Calculated properties

Calculations on EuAu₂Si₂(101) surface [I4/mmm, tetragonal] (outermost layer a half layer of Eu, subsurface Au) with DFT-r2SCAN yield a WF of 3.1 eV.

With DFT-r2SCAN, we obtain for Y₄Rh₃Au [P4/mmm, tetragonal] a density of electronic states at εF of 0.51 per eV per atom.

With DFT-PBEsol, we obtain for thortveitite-type Sc2Ge2O7 [C2/m] (remark: without LO-TO splitting) a top zone-centre optical mode of 993 cm⁻¹.

Calculations on MoTeSe [Pmn2₁, orthorhombic] with SCAN+rVV10 yield a cell volume per atom of 21 Å³ per atom.

With WC, we obtain for InScO₃ [Imma, orthorhombic] (cell parameters taken from YScO₃) a calculated Eg (direct) of 1.105 eV.

Calculations on rhombohedral antimony telluride [R3̄m, rhombohedral] with PBE0 yield an elastic stiffness coefficient c33 of 9.8 GPa, an elastic stiffness coefficient c44 of 4.1 GPa and an elastic stiffness coefficient c66 of 24.9 GPa.

Calculations on BaMgTe2 [I-42d] with HSE06+D3 yield a calculated minimum direct band gap of 2.08 eV, a calculated E_gap with SO coupling of 1.99 eV, a mass density of 5.05 g/cm^3 and a decomposition energy ΔEd (compound minus competing phases) of 128 meV per atom.

With DFT-r2SCAN, we obtain for MgHfPd₂Cu₂Al₂ [P4̄m2, tetragonal] a R at λ = 450 nm of 45 %, a R at λ = 550 nm of 54 %, a R at λ = 633 nm of 57 % and a R at λ = 650 nm of 57 %.

Experimentally, NiCl2 (R-3m) has a formation enthalpy of -305 kJ/mol (trigonal, 298 K). With vdW-DF3-opt2, we obtain for CdCl2-type nickel chloride [R3̄m, rhombohedral] a formation energy of -0.8 eV/atom.

Calculations on Na₂Lu₂B₂TeO₁₀ [P2₁/c, monoclinic] with DFT-r2SCAN yield an electron Fröhlich coupling constant of 2.62, a stabilisation energy of the electron polaron of 167 meV, a conduction-band polaron mass of 1.1 m_e and an average ħω_LO of 61 meV.

Calculations on amorphous Hf58Y33Si9 oxynitride with 22% N with r2SCAN+rVV10 (remark: a learned potential made the glass) yield a harmonic specific heat at 100 K of 0.133 J/(g K), a harmonic specific heat at 150 K of 0.197 J/(g K), a harmonic specific heat at 200 K of 0.246 J/(g K), a harmonic specific heat at 250 K of 0.283 J/(g K), a harmonic specific heat at 300 K of 0.310 J/(g K) and a harmonic specific heat at 400 K of 0.345 J/(g K).

Calculations on Zr₃Si [Pm3̄m, cubic] with DFT-PBEsol yield a cell volume per atom of 19 Å³ per atom.

Calculations on SrLaZnTl [F4̄3m, cubic] with DFT-r2SCAN yield a calculated E_gap of 0.0 eV.

Calculations on Pb2OClF [Cmme] with DFT-r2SCAN yield an electron effective mass mn* (density of states) of 0.38 m_e, an effective density of states in the conduction band at 300 K of 5.9e+18 cm⁻³, an energy separation between the two lowest conduction bands of 0.77 eV, a hole effective mass of 2.1 m_e, a hole DOS effective mass of 5.2 m_e and a valence-band effective DOS at 300 K of 3e+20 cm⁻³.

With r2SCAN, Reuss's bound at 300 K, we obtain for strontium lutetium oxide [Pnma, orthorhombic] a r2SCAN Reuss-averaged bulk modulus at 300 K of 129.3 GPa.

Calculations on ScZrZn [I4mm, tetragonal] with DFT-r2SCAN yield a modulus of the zirconium nuclear quadrupole coupling e²Qq/h of 3.04 MHz, a highest NQR transition frequency for Zr of 0.912 MHz, an electric field gradient (EFG) Vzz at zinc nuclei of -3.02 ×10²¹ V/m², an asymmetry parameter of the electric field gradient at Zn of 0.00, a modulus of the zinc nuclear quadrupole coupling e²Qq/h of 8.91 MHz and a highest NQR transition frequency for Zn of 2.67 MHz.

In the lab, Be2SiO4 (R-3) shows a formation enthalpy of -2143.1 kJ/mol, or -3.1731 eV/atom (phenakite, 298 K). With revPBE, we obtain for phenacite (beryllium silicate) a formation energy of -2.6 eV/atom.

Calculations on Sr₆S₅Se [C2/m, monoclinic] ((001)-plane biaxial strain: +1.5%) with DFT-HSE06 yield a lattice parameter a of 7.553 angstrom, a unit-cell parameter b of 13.08 angstrom, a lattice constant c of 7.378 angstrom, a mass density of 3.708 g/cm^3, an avg. NN distance rNN of 3.026 angstrom and a shortest center-to-vertex distance in the Se coordination polyhedron of 3.101 angstrom.

With DFT-r2SCAN, we obtain for neptunium hexaboride [Pm3̄m, cubic] an ε2 at 0.5 eV excluding the intraband (Drude) term of 11, an ε2 at 0.75 eV excluding the intraband (Drude) term of 24, an ε2 at 1 eV excluding the intraband (Drude) term of 29, an ε2 at 1.25 eV excluding the intraband (Drude) term of 30, an ε2 at 1.5 eV excluding the intraband (Drude) term of 17 and an ε2 at 2 eV excluding the intraband (Drude) term of 13.

With r2SCAN+U, we obtain for Ga₂Cr₄O₉ [P3̄c1, trigonal] a largest magnetic moment from the spin density integrated over an atomic sphere of 2.44 μB and an E(best non-AM order) − E(best AM order) of -14 meV per magnetic atom.

Calculations on interstitial Cl at the TiN(111)/4H-SiC(0001) interface (0.76 x 10^14 cm^-2) with DFT-r2SCAN (remark: an idealized interface; this method failed its lab check on Si and Ge) yield a ΔΦBn (doped − undoped) of -0.31 eV.

With DFT-r2SCAN, we obtain for RuRh₄Pt₄ [I4/mmm, tetragonal] an unscreened Drude plasma frequency ħω_p of 6.24 eV, a lowest bare plasma energy over all polarisations of 6.18 eV, a localized surface plasmon resonance quality factor −ε1/ε2 at 633 nm of 0.97, a solar absorptance at zero transmittance of 18 %, a visible light transmittance of a 10 nm film of 11 % and a hyperbolic window width of 0.00 eV.

Calculations on beta-lanthanum scandium borate with DFT-HSE06 yield a calculated E_gap of 5.9 eV.

Calculations on ScHfIn4 [F-43m] with RPA@r2SCAN yield a formation energy of 0.0 eV/atom.

With DFT-HSE06, we obtain for barium indium tantalate [Fm3̄m, cubic] a calculated E_gap of 6.0 eV.

Calculations on Gd3AlVS7 [P63] with DFT-r2SCAN yield a mean Bader atomic volume of gadolinium of 16.6 Å^3, a mean Bader atomic volume of aluminum of 4.9 Å^3, a mean Bader atomic volume of vanadium of 10.5 Å^3 and a mean Bader atomic volume of sulfur of 26.6 Å^3.

Calculations on LiTl₂US₄ [P2/m, monoclinic] with DFT-r2SCAN yield a NN U–S separation of 2.52 angstrom, a NN Li–S separation of 2.64 angstrom and a NN Tl–S separation of 3.16 angstrom.

With vdW-DF2, we obtain for Rh₃P₃I₅Cl [P31m, trigonal] a cell volume per atom of 28 Å³ per atom.

Calculations on Y₄SiAs₂Se [I4̄m2, tetragonal] with r2SCAN+D3(BJ) (remark: doubtful: it includes the strain energy of another functional's geometry) yield a formation energy of -1.7 eV/atom.

Calculations on LaTl₂Sn [P4/mmm, tetragonal] with DFT-r2SCAN yield a real part ε1 of the complex permittivity for 633 nm light of -16 and an ε″(633 nm) of 18.

Calculations on Na₂TiVO₅ [Cmc2₁, orthorhombic] with r2SCAN+U yield an electric field gradient (EFG) Vzz at titanium nuclei of 3.98 ×10²¹ V/m², an asymmetry parameter of the electric field gradient at Ti of 0.03, a modulus of the titanium nuclear quadrupole coupling e²Qq/h of 23.8 MHz, a highest NQR transition frequency for Ti of 5.10 MHz, an electric field gradient (EFG) Vzz at vanadium nuclei of 4.24 ×10²¹ V/m² and an asymmetry parameter of the electric field gradient at V of 0.29.

Calculations on URuGa₅ [P4/mmm, tetragonal] with DFT-r2SCAN (remark: not the ground state) yield a total magnetic moment per atom of 0.3 μB/atom.